Computed values

Task: estimate the r2SCAN result for Zr2CTe in P63/mmc, No. 194.
Answer: formation energy -1.05 eV/atom

Task: estimate the r2SCAN result for the (010) surface plane of Pr(SO4)Cl in P21/c, No. 14 (terminated by Pr over O) (remark: 4f levels left out).
Answer: filled surface states above valence top 0.15 eV, empty surface states below conduction bottom 0.14 eV and tensile surface stress averaged over directions -1.2 N/m